Ta2Nb4CN5 (No. 187), neutral vacant C site (Va_C), 48-atom supercell, referenced to the pure elements by PET-OMat-S (machine-learned potential) -> formation enthalpy 2.49 eV